When sodalite-type Mg4P6N12S is calculated with DFT (r2SCAN), the unit cell volume (Z = 2) is 568.7 Å³.

We ran SevenNet-0 (machine-learned potential) on Nb2IrPd (P4/mmm) and found that its unit-cell volume is 65.45 Å³ and its number of formula units Z is 1.